First-principles data

MgTa$_2$Ir$_3$ [P4/mmm] was studied in r2SCAN, where its distance to the convex hull equals 56 meV per atom, its atomization energy per atom equals 7.11 eV atom⁻¹, its DOS(E$_F$) equals 0.62 per eV per atom, its unenhanced Sommerfeld coefficient γ equals 8.82 mJ/(mol K²), its volumetric mass density equals 17.01 g/cm³ and its formation energy per atom including spin-orbit coupling equals -0.611 eV atom⁻¹.